crystal, space group, functional, strongest infrared line [cm-1], strongest infrared line's intensity [km/mol], total infrared intensity [km/mol], highest polar longitudinal frequency [cm-1]
Ba2InO6Os, Fm-3m, r²SCAN and HSE06, 578, 5817, 10542, 728
La2Mn2O3Se2, I4/mmm, r²SCAN and PBEsol+U, 294, 2789, 7469, 525
AgInLa2S5, Cmc21, r2SCAN, 172, 801, 4368, 342
CoV5O12, P1, r²SCAN+U and HSE06, 669, 9315, 19947, 963
AlCrF6Ga, C2, r²SCAN+U and HSE06, 565, 492, 2779, 663
silver indium telluride, Pna21, r²SCAN+rVV10 and r²SCAN, 167, 82.6, 401, 182
Mn4O15Sr7, P21/c, r²SCAN+U and HSE06, 380, 3621, 23058, 822